Simulation summary

## C22H42N4NiO6 (space group P-1)
r²SCAN+rVV10 results
unit cell volume (75 atoms): 573.0 Å³
volume per atom: 7.640 Å³

## gray As (space group R-3m)
PET-OMat-S (machine-learned potential) results
unit cell volume (hexagonal axes): 135.4 Å³
number of atoms in the cell: 6